DFT results

| compound | symmetry | method | remark | result |
|---|---|---|---|---|
| NaBaFeH₆ | F4̄3m, #216 | DFT (r2SCAN) | - | energy above hull 31 meV/atom; cohesive energy 2.75 eV/atom; density 3.30 g/cm³ |
| Rb₂AgSrI₅ | Cmc2₁, #36 | r2SCAN+rVV10 | - | energy above hull 0.0 meV/atom; cohesive energy 3.05 eV/atom; density 4.50 g/cm³; formation energy with spin-orbit coupling -1.475 eV/atom |
| Ag₂MgSnS₄ | P4̄2m, #111 | DFT (r2SCAN) | - | energy above hull 22 meV/atom; cohesive energy 3.47 eV/atom; density 4.24 g/cm³; formation energy with spin-orbit coupling -0.647 eV/atom |
| MgCdBr₄ | C2/m, #12 | r2SCAN+rVV10 | - | energy above hull 7 meV/atom; cohesive energy 2.88 eV/atom; density 4.56 g/cm³ |
| CsBi₂Br₇ | P1̄, #2 | r2SCAN+rVV10 | - | energy above hull 0.0 meV/atom; cohesive energy 2.72 eV/atom; density 5.15 g/cm³; formation energy with spin-orbit coupling -1.029 eV/atom |
| KLiCdO₂ | C2/m, #12 | DFT (r2SCAN) | - | energy above hull 0.0 meV/atom; cohesive energy 3.33 eV/atom; density 4.15 g/cm³ |
| La3Fe2Cr2CmO12 | Pmm2 | r2SCAN+U | - | energy above hull 46 meV/atom; density 7.52 g/cm³; net moment 0.00 μB per formula unit; formation energy with spin-orbit coupling -2.940 eV/atom |
| K3NpF8 | I4/mmm | DFT (r2SCAN) | - | energy above hull 0.0 meV/atom; cohesive energy 4.57 eV/atom; density 4.13 g/cm³; formation energy with spin-orbit coupling -3.425 eV/atom |
| CsSrScBr₆ | P3̄1c, #163 | r2SCAN+rVV10 | - | energy above hull 70 meV/atom; cohesive energy 3.87 eV/atom; density 3.40 g/cm³ |
| Na₃Bi₂SbS₆ | C2/m, #12 | DFT (r2SCAN) | - | energy above hull 22 meV/atom; cohesive energy 3.17 eV/atom; density 4.71 g/cm³; formation energy with spin-orbit coupling -0.769 eV/atom |
| KLiWBr6 | P-31c | r2SCAN+U+rVV10 | - | energy above hull 39 meV/atom; density 4.18 g/cm³ |
| LiY₅S₈ | I4̄, #82 | DFT (r2SCAN) | - | energy above hull 46 meV/atom; cohesive energy 5.55 eV/atom; density 4.09 g/cm³ |
| Pr₃CCl₅ | C2/c, #15 | r2SCAN+rVV10 | 4f levels left out | energy above hull 15 meV/atom; density 4.32 g/cm³ |
| MnAuBr4 | P-1 | r2SCAN+U+rVV10 | - | energy above hull 80 meV/atom; density 5.64 g/cm³; formation energy with spin-orbit coupling -0.618 eV/atom |
| NaLiS | Pnma | DFT (r2SCAN) | - | energy above hull 0.0 meV/atom; cohesive energy 3.27 eV/atom; density 2.02 g/cm³ |
| Na5UTe5 | C2/m | r2SCAN+rVV10 | - | energy above hull 63 meV/atom; cohesive energy 3.20 eV/atom; density 4.38 g/cm³; formation energy with spin-orbit coupling -1.013 eV/atom |
| Cd(SH)Cl | Pmn2₁, #31 | DFT (r2SCAN) | - | energy above hull 0.0 meV/atom; cohesive energy 2.71 eV/atom; density 3.81 g/cm³ |
| Li2AgRhF8 | Cmmm | DFT (r2SCAN) | - | energy above hull 31 meV/atom; cohesive energy 3.66 eV/atom; density 4.39 g/cm³ |
| EuBr₃·6H₂O | P2/c, #13 | r2SCAN+rVV10 | - | energy above hull 0.0 meV/atom; cohesive energy 3.61 eV/atom; density 3.09 g/cm³ |
| RbBe2InF8 | C2/m | DFT (r2SCAN) | - | energy above hull 19 meV/atom; cohesive energy 4.69 eV/atom; density 3.39 g/cm³ |
| Ca₃Pu₂ZrN₆ | C2/m, #12 | DFT (r2SCAN) | - | energy above hull 0.0 meV/atom; cohesive energy 5.49 eV/atom; density 7.49 g/cm³ |
| NiSnO₃ | R3̄, #148 | r2SCAN+U | - | energy above hull 52 meV/atom; density 6.71 g/cm³; formation energy with spin-orbit coupling -1.617 eV/atom |
| Na₂LaYO₄ | P2/m, #10 | DFT (r2SCAN) | - | energy above hull 50 meV/atom; cohesive energy 5.62 eV/atom; density 4.69 g/cm³ |
| Rb₂Li₂HfTe₄ | C222, #21 | r2SCAN+rVV10 | - | energy above hull 2 meV/atom; cohesive energy 3.58 eV/atom; density 4.61 g/cm³; formation energy with spin-orbit coupling -1.175 eV/atom |
| AgB₂AsO₆ | C2/c, #15 | r2SCAN+rVV10 | - | energy above hull 105 meV/atom; cohesive energy 5.31 eV/atom; density 4.28 g/cm³ |
| C₁₂H₂₀N₂O₂ | P1̄, #2 | r2SCAN+rVV10 | - | energy above hull 108 meV/atom; cohesive energy 4.54 eV/atom; density 1.28 g/cm³ |
| HoErO₂(CN₂) | P3m1, #156 | DFT (r2SCAN) | 4f levels left out | energy above hull 0.0 meV/atom; density 7.10 g/cm³ |
| Tl₅PS₄Br₂ | Amm2, #38 | r2SCAN+rVV10 | - | energy above hull 50 meV/atom; cohesive energy 3.16 eV/atom; density 6.18 g/cm³; formation energy with spin-orbit coupling -0.546 eV/atom |
| Y₂(SeO₃)₃ | P6₃/m, #176 | DFT (r2SCAN) | - | energy above hull 48 meV/atom; cohesive energy 4.95 eV/atom; density 3.57 g/cm³ |
| RbLiBa₂I₆ | R3, #146 | r2SCAN+rVV10 | - | energy above hull 100 meV/atom; cohesive energy 3.34 eV/atom; density 3.99 g/cm³; formation energy with spin-orbit coupling -1.767 eV/atom |
| K2MnP2S6 | P21/c | r2SCAN+rVV10 | - | energy above hull 0.0 meV/atom; cohesive energy 3.73 eV/atom; density 2.43 g/cm³ |
| FrNb(PO₄)₂ | C2/m, #12 | DFT (r2SCAN) | - | energy above hull 0.0 meV/atom; density 4.02 g/cm³; formation energy with spin-orbit coupling -2.603 eV/atom |